First-principles data

Na3Y4Ir2I6 [Pm] by r2SCAN+rVV10 => signed spin polarisation of the current (majority +, minority −) 0.0 %, v_F (rms) 3.64 10⁵ m/s, smallest principal value of the plasma frequency tensor 0.07 eV, product of bulk resistivity and electron mean free path 47.0 10⁻¹⁶ Ω m², ρλ along the best axis 30.9 10⁻¹⁶ Ω m², maximum plasma frequency over all directions 2.46 eV
UReB2 [Pnma] by r2SCAN => signed spin polarisation of the current (majority +, minority −) 0.0 %, smallest principal value of the plasma frequency tensor 1.25 eV, maximum plasma frequency over all directions 1.74 eV, product of bulk resistivity and electron mean free path 39.8 10⁻¹⁶ Ω m², ρλ along the best axis 30.1 10⁻¹⁶ Ω m², ρ × λ (worst-case axis) 47.9 10⁻¹⁶ Ω m²
HfTaTe6 [Pm] by r2SCAN+rVV10 => signed spin polarisation of the current (majority +, minority −) 0.0 %, v_F (rms) 9.13 10⁵ m/s, smallest principal value of the plasma frequency tensor 0.96 eV, product of bulk resistivity and electron mean free path 29.4 10⁻¹⁶ Ω m², ρλ along the best axis 12.7 10⁻¹⁶ Ω m², ρ × λ (worst-case axis) 195.4 10⁻¹⁶ Ω m²
CsW4S8 [P-6m2] by r2SCAN+rVV10 => signed spin polarisation of the current (majority +, minority −) 0.0 %, v_F (rms) 3.43 10⁵ m/s, smallest principal value of the plasma frequency tensor 0.46 eV, product of bulk resistivity and electron mean free path 52.3 10⁻¹⁶ Ω m², ρλ along the best axis 35.7 10⁻¹⁶ Ω m², ρ × λ (worst-case axis) 750.8 10⁻¹⁶ Ω m²
WAl5 [P6_322] by r2SCAN => signed spin polarisation of the current (majority +, minority −) 0.0 %, smallest principal value of the plasma frequency tensor 3.87 eV, maximum plasma frequency over all directions 4.17 eV, product of bulk resistivity and electron mean free path 24.6 10⁻¹⁶ Ω m², ρλ along the best axis 23.1 10⁻¹⁶ Ω m², ρ × λ (worst-case axis) 28.2 10⁻¹⁶ Ω m²
PtTaTe5 [Cmcm] by r2SCAN+rVV10 => signed spin polarisation of the current (majority +, minority −) 0.0 %, v_F (rms) 7.27 10⁵ m/s, smallest principal value of the plasma frequency tensor 0.92 eV, product of bulk resistivity and electron mean free path 40.2 10⁻¹⁶ Ω m², ρλ along the best axis 22.9 10⁻¹⁶ Ω m², ρ × λ (worst-case axis) 293.4 10⁻¹⁶ Ω m²
Nb5B8S2 [P-3m1] by r2SCAN+rVV10 => signed spin polarisation of the current (majority +, minority −) 0.0 %, v_F (rms) 5.57 10⁵ m/s, smallest principal value of the plasma frequency tensor 0.76 eV, product of bulk resistivity and electron mean free path 18.0 10⁻¹⁶ Ω m², ρλ along the best axis 12.3 10⁻¹⁶ Ω m², ρ × λ (worst-case axis) 270.4 10⁻¹⁶ Ω m²
Ba2GeSi [Amm2] by r2SCAN+rVV10 => signed spin polarisation of the current (majority +, minority −) 0.0 %, v_F (rms) 3.74 10⁵ m/s, smallest principal value of the plasma frequency tensor 1.03 eV, product of bulk resistivity and electron mean free path 74.2 10⁻¹⁶ Ω m², ρλ along the best axis 42.5 10⁻¹⁶ Ω m², ρ × λ (worst-case axis) 159.8 10⁻¹⁶ Ω m²
UAl3C3 [P6_3/mmc] by r2SCAN => signed spin polarisation of the current (majority +, minority −) -29 %, smallest principal value of the plasma frequency tensor 0.83 eV, maximum plasma frequency over all directions 2.85 eV, product of bulk resistivity and electron mean free path 35.1 10⁻¹⁶ Ω m², ρλ along the best axis 24.3 10⁻¹⁶ Ω m², ρ × λ (worst-case axis) 298.7 10⁻¹⁶ Ω m²
TaMoSe4 [P-6m2] by r2SCAN => signed spin polarisation of the current (majority +, minority −) 0.0 %, smallest principal value of the plasma frequency tensor 0.60 eV, maximum plasma frequency over all directions 2.40 eV, product of bulk resistivity and electron mean free path 34.1 10⁻¹⁶ Ω m², ρλ along the best axis 23.4 10⁻¹⁶ Ω m², ρ × λ (worst-case axis) 376.7 10⁻¹⁶ Ω m²
CsIn2As2 [I4/mmm] by r2SCAN+rVV10 => signed spin polarisation of the current (majority +, minority −) 0.0 %, v_F (rms) 9.23 10⁵ m/s, smallest principal value of the plasma frequency tensor 0.75 eV, product of bulk resistivity and electron mean free path 35.3 10⁻¹⁶ Ω m², ρλ along the best axis 24.1 10⁻¹⁶ Ω m², ρ × λ (worst-case axis) 468.3 10⁻¹⁶ Ω m²
MgOsGa2 [P4_2/mnm] by PBE => signed spin polarisation of the current (majority +, minority −) 0.0 %
CsRhCd4As2 [P4/mmm] by r2SCAN => signed spin polarisation of the current (majority +, minority −) 0.0 %, smallest principal value of the plasma frequency tensor 2.24 eV, maximum plasma frequency over all directions 2.53 eV, product of bulk resistivity and electron mean free path 41.8 10⁻¹⁶ Ω m², ρλ along the best axis 41.2 10⁻¹⁶ Ω m², ρ × λ (worst-case axis) 43.1 10⁻¹⁶ Ω m²
Ti6Ru5Cu3 [P4/mmm] by PBE => signed spin polarisation of the current (majority +, minority −) 0.0 %, ω_p,mid/ω_p,min 1.4
Pt3InH [Pm-3m] by r2SCAN => signed spin polarisation of the current (majority +, minority −) 0.0 %
Nb2FeH2 [I4/mmm] by r2SCAN => signed spin polarisation of the current (majority +, minority −) 0.0 %, smallest principal value of the plasma frequency tensor 3.17 eV, maximum plasma frequency over all directions 3.74 eV, product of bulk resistivity and electron mean free path 14.1 10⁻¹⁶ Ω m², ρλ along the best axis 13.1 10⁻¹⁶ Ω m², ρ × λ (worst-case axis) 16.8 10⁻¹⁶ Ω m²
Hf3Se2Br6 [P2/m] by r2SCAN => signed spin polarisation of the current (majority +, minority −) 0.0 %, smallest principal value of the plasma frequency tensor 0.27 eV, maximum plasma frequency (r2SCAN) 3.73 eV, product of bulk resistivity and electron mean free path 47.8 10⁻¹⁶ Ω m², ρλ along the best axis 17.2 10⁻¹⁶ Ω m², ρ × λ (worst-case axis) 927.1 10⁻¹⁶ Ω m²
KBaAu4 [P6/mmm] by r2SCAN+rVV10 => signed spin polarisation of the current (majority +, minority −) 0.0 %, v_F (rms) 9.27 10⁵ m/s, smallest principal value of the plasma frequency tensor 2.81 eV, product of bulk resistivity and electron mean free path 26.6 10⁻¹⁶ Ω m², ρλ along the best axis 21.2 10⁻¹⁶ Ω m², ρ × λ (worst-case axis) 54.7 10⁻¹⁶ Ω m²
La6Ge2I5Br2 [C2/m] by r2SCAN+rVV10 => signed spin polarisation of the current (majority +, minority −) 0.0 %, v_F (rms) 3.54 10⁵ m/s, smallest principal value of the plasma frequency tensor 0.61 eV, product of bulk resistivity and electron mean free path 62.5 10⁻¹⁶ Ω m², ρλ along the best axis 24.2 10⁻¹⁶ Ω m², ρ × λ (worst-case axis) 361.4 10⁻¹⁶ Ω m²
VAl3 [I4/mmm] by r2SCAN => signed spin polarisation of the current (majority +, minority −) 0.0 %, smallest principal value of the plasma frequency tensor 1.42 eV, maximum plasma frequency over all directions 2.58 eV, product of bulk resistivity and electron mean free path 31.4 10⁻¹⁶ Ω m², ρλ along the best axis 24.2 10⁻¹⁶ Ω m², ρ × λ (worst-case axis) 79.2 10⁻¹⁶ Ω m²
ScNi [Cmcm] by r2SCAN => signed spin polarisation of the current (majority +, minority −) 0.0 %, smallest principal value of the plasma frequency tensor 3.11 eV, maximum plasma frequency over all directions 5.46 eV, product of bulk resistivity and electron mean free path 10.6 10⁻¹⁶ Ω m², ρλ along the best axis 7.9 10⁻¹⁶ Ω m², ρ × λ (worst-case axis) 20.0 10⁻¹⁶ Ω m²
ThIrGe [Pnma] by r2SCAN => signed spin polarisation of the current (majority +, minority −) 0.0 %, smallest principal value of the plasma frequency tensor 2.30 eV, maximum plasma frequency over all directions 3.71 eV, product of bulk resistivity and electron mean free path 15.1 10⁻¹⁶ Ω m², ρλ along the best axis 11.3 10⁻¹⁶ Ω m², ρ × λ (worst-case axis) 25.6 10⁻¹⁶ Ω m²
Nb2NCl2 [R-3m] by r2SCAN => signed spin polarisation of the current (majority +, minority −) 0.0 %, smallest principal value of the plasma frequency tensor 0.74 eV, maximum plasma frequency over all directions 4.16 eV, product of bulk resistivity and electron mean free path 14.7 10⁻¹⁶ Ω m², ρλ along the best axis 10.0 10⁻¹⁶ Ω m², ρ × λ (worst-case axis) 268.8 10⁻¹⁶ Ω m²
Sc3Hf3OsSb2 [P-62m] by r2SCAN => signed spin polarisation of the current (majority +, minority −) 9 %, smallest principal value of the plasma frequency tensor 1.79 eV, maximum plasma frequency over all directions 3.42 eV, product of bulk resistivity and electron mean free path 19.6 10⁻¹⁶ Ω m², ρλ along the best axis 10.7 10⁻¹⁶ Ω m², ρ × λ (worst-case axis) 33.5 10⁻¹⁶ Ω m²